DFT results

When ZrGeTe3Se (space group Cmc2_1) is calculated with r²SCAN+rVV10, the volume is 29 Å³ per atom. When electrons in CsCa(CO3)F (space group P-62m) is calculated with r²SCAN + spin-orbit coupling, the Seebeck coefficient at 600 K (doping 1e+18 per cm³) is -510 μV/K, the Seebeck coefficient at 600 K (doping 1e+19 per cm³) is -314 μV/K, the Seebeck coefficient at 600 K (doping 1e+20 per cm³) is -135 μV/K and the Seebeck coefficient at 600 K (doping 1e+21 per cm³) is -29 μV/K. We ran DFT-HSE06 on AlCoSm3S7 (space group P6_3) (remark: 4f levels left out) and found that its calculated band gap is 2.0 eV. We ran r²SCAN+U+rVV10 shifted to the HSE06 gap on Ga2MnI2Cl6 (space group C2/m) and found that its refractive index at 589 nm (along b) is 1.81, its refractive index at 589 nm (at 14° from c) is 1.85 and its refractive index at 589 nm (at 17° from a) is 2.00. We ran DFT-r2SCAN on Mn3Fe (space group P4/mmm) and found that its states at the Fermi level is 0.44 per eV per atom. We ran DFT-r2SCAN on Ni3PtSi4 (space group Pmm2) and found that its elastic constant (C11) is 247 GPa, its elastic constant (C12) is 172 GPa, its elastic constant (C13) is 129 GPa, its elastic constant (C22) is 192 GPa, its elastic constant (C23) is 138 GPa and its elastic constant (C33) is 419 GPa. We ran r²SCAN+U on SrCoCmO4 (space group I4mm) and found that its hole mass (in the ab plane) is 3.1 m_e and its hole mass (along c) is 3.7 m_e. We ran DFT-r2SCAN on Al3Np (space group Pm-3m) and found that its sizes of spin moments (with spin-orbit coupling, Np) is 3.34 μB. When DyLaRb2Se4 (space group P2/m) is calculated with r²SCAN+rVV10 (remark: 4f levels left out), the energy above hull is 10 meV/atom and the density is 5.14 g/cm³. We ran DFT-r2SCAN on Zn3AuIrNiZr3 (space group P-6) and found that its permittivity at 633 nm (ε1) is 4.9 and its permittivity at 633 nm (ε2) is 27. We ran DFT-r2SCAN on V4CrAl (space group P2/m) and found that its field gradient Vzz (Cr) is 0.85 ×10²¹ V/m², its field gradient's asymmetry (Cr) is 0.37, its quadrupole coupling size (Cr) is 3.07 MHz, its highest NQR line (Cr) is 1.57 MHz, its field gradient Vzz (Al) is 1.07 ×10²¹ V/m² and its field gradient's asymmetry (Al) is 0.06. When Mo2Pt2Se7Te (space group P3m1) (on the lattice of Zr2Pt2Se7Te) is calculated with PBEsol+DMFT, the largest lasting moment of a d shell in the paramagnet is 1.546 μB, the largest instantaneous moment of a d shell is 2.325 μB and the mass enhancement of the quasiparticles is 2.483. We ran r²SCAN+U on CrMnBa2O6 (space group C2/m) and found that its hole mass (at 4° from c) is 2.1 m_e, its hole mass (at 4° from the normal to the bc plane) is 7.2 m_e and its hole mass (along b) is 17 m_e. We ran DFT-r2SCAN on Al8Ir2Rh (space group Immm) and found that its field gradient Vzz (Rh) is -3.17 ×10²¹ V/m². We ran DFT-r2SCAN on Ga4InCa (space group P6/mmm) and found that its interband ε2 (3 eV) is 8.8 and its interband ε2 (5 eV) is 4.3. We ran DFT-r2SCAN on Mg7SiN6 (space group Ibam) and found that its bulk modulus is 130 GPa. When ZnInON (space group Pmc21) is calculated with DFT-r2SCAN, the lattice thermal conductivity along a at 300 K by the Boltzmann equation in r2SCAN is 34.48 W/(m K), the lattice thermal conductivity along b at 300 K by the Boltzmann equation in r2SCAN is 23.37 W/(m K), the lattice thermal conductivity along c at 300 K by the Boltzmann equation in r2SCAN is 25.02 W/(m K), the free path beyond which half of the heat is carried at 300 K by the Boltzmann equation in r2SCAN is 128.8 nm, the mean lattice thermal conductivity with one isotope of each element at 300 K by the Boltzmann equation in r2SCAN is 28.50 W/(m K) and the share of the heat-carrying phonons' scattering that is by four-phonon collisions at 300 K by the Boltzmann equation in r2SCAN is 7.6 %. When clinopyroxene manganese metagermanate is calculated with r²SCAN+U, the rms displacement along one axis at 298 K (Mn) is 0.084 Å, the rms displacement along one axis at 298 K (Ge) is 0.068 Å and the rms displacement along one axis at 298 K (O) is 0.086 Å. When valence-band holes in GaCuTeS (space group Cc) is calculated with HSE06 + spin-orbit coupling, the Seebeck coefficient at 900 K (doping 1e+18 per cm³) is 670 μV/K, the Seebeck coefficient at 900 K (doping 1e+19 per cm³) is 473 μV/K, the Seebeck coefficient at 900 K (doping 1e+20 per cm³) is 288 μV/K and the Seebeck coefficient at 900 K (doping 1e+21 per cm³) is 142 μV/K. We ran PBEsol+DMFT on Pt3Pd (space group Cmmm) and found that its largest lasting moment of a d shell in the paramagnet is 0.103 μB, its largest instantaneous moment of a d shell is 0.757 μB and its mass enhancement of the quasiparticles is 1.046. We ran DFT-r2SCAN on SnInAg2Sr (space group Imm2) and found that its interband ε2 (0.5 eV) is 18, its interband ε2 (0.75 eV) is 22, its interband ε2 (1 eV) is 18, its interband ε2 (1.25 eV) is 15, its interband ε2 (1.5 eV) is 16 and its interband ε2 (2 eV) is 17. We ran DFT-r2SCAN on SmNiP (space group P63/mmc) and found that its wavelength (dip in reflectance) is 430 nm and its reflectance (dip in reflectance) is 28 %. When hydrogen incorporated on the oxygen site in ZrAlO glass (atomic ratio Zr:Al:O = 18.2:18.2:63.6) (avg. over sites, E_F = 0 at the VBM, H2 and O2 molecule references) is calculated with DFT-HSE06 (remark: this method failed its lab check; a learned potential made the glass), the formation energy (charge +1) is 1.04 eV. We ran r²SCAN with HSE06 band edges on PtGe on SiGe(110) and found that its electron barrier is 1.08 eV and its hole barrier is -0.0454 eV. We ran DFT-r2SCAN on Zn7Au2 (space group P-3m1) and found that its mean Bader basin volume (Au) is 21.0 Å³ and its mean Bader basin volume (Zn) is 13.0 Å³. We ran r²SCAN+rVV10 on HfAg2Tl2Te4 (space group C2/m) and found that its formation energy is -0.5 eV per atom. We ran DFT-r2SCAN on GaSbO4 (space group Cmmm) (temperature: 300) and found that its lattice thermal conductivity along c at 300 K by the Boltzmann equation in r2SCAN is 44.78 W/(m K). We ran DFT-r2SCAN on MgZn7Ge4O16 (space group P2/m) and found that its formation energy is -1.8 eV per atom. We ran r²SCAN+U on Ni2MgBiO6 (space group R3) and found that its states at Fermi level with spin-orbit coupling is 0.20 per eV per atom. We ran DFT-r2SCAN on Zr2HfP2 (space group P4/mbm) and found that its width of hyperbolic range is 0.00 eV and its mean interband ε2 from 800 to 2500 nm is 44. We ran DFT (LDA) on the (11-20) SnAgCsCl6 surface (space group P312) (film thickness 6.8 Å) and found that its surface ionization energy is 6.7 eV. We ran DFT-r2SCAN on BaGdCuO5B (space group P4bm) and found that its volume is 12 Å³ per atom.